Simulation summary

HSE06 gives Tl$_2$MnSnBr$_6$ [R$\bar{3}$] a volume of the unit cell (hexagonal axes, Z = 3) of 1020 Å³.

PBEsol gives Pd$_4$PtAg$_4$ [I4/mmm] a unit cell volume of 277.4 Å³ and a number of formula units Z of 2.

r2SCAN gives CuTcF$_7$ [C2/c] a cell volume of 546.5 Å³ and a number of atoms in the cell of 36.

rVV10 predicts that CH$_3$F [P2$_1$/c] has a unit cell volume of 175.6 Å³, a number of atoms in the cell of 20 and a volume per atom of 8.780 Å³.

vdW-DF-cx predicts that Zn$_2$PN$_3$ [Cmc2$_1$] has a unit cell volume (24 atoms) of 251.0 Å³.

PBEsol predicts that Ca$_3$As$_2$P [P$\bar{6}$2m] has a unit cell volume of 296.6 Å³, a number of atoms in the cell of 12 and a volume per atom of 24.72 Å³.

r2SCAN gives NaMnAs [P4/nmm] a volume of the conventional unit cell (Z = 2) of 122.9 Å³.

PET-OMAD-S (machine-learned potential) gives Sn2PbSiO8 [Cmmm] a volume of the conventional unit cell of 274.0 Å³, a number of atoms in the cell of 24 and a volume per atom of 11.41 Å³.

PBEsol gives MgYCuAs2 [P3m1] a volume of the unit cell (5 atoms) of 100.4 Å³.

SevenNet-l3i5 (machine-learned potential) predicts that LaVO$_2$S [P4/mmm] has a cell volume of 74.80 Å³, a number of formula units Z of 1 and a volume per atom of 14.96 Å³.

rVV10 predicts that MnNiSe$_2$ [P$\bar{4}$m2] has a unit cell volume of 76.13 Å³ and a number of formula units Z of 1.

OFR2 gives CoAuIn [Imma] a conventional cell volume of 213.4 Å³ and a number of atoms in the cell of 12.

PBEsol gives Ga2SSe2 [I41md] a conventional cell volume (20 atoms) of 546.7 Å³.

r2SCAN gives HfSnO$_4$ [Cm] a unit cell volume (24 atoms) of 343.2 Å³.

PBEsol gives RuCoNi$_2$Si$_8$ [R$\bar{3}$m] a unit cell volume (hexagonal axes) of 481.6 Å³, a number of atoms in the cell of 36 and a volume per atom of 13.38 Å³.

MACE-MPA-0 (machine-learned potential) gives Ti$_2$TaAl$_3$ [Pmmm] a cell volume V (6 atoms) of 97.67 Å³.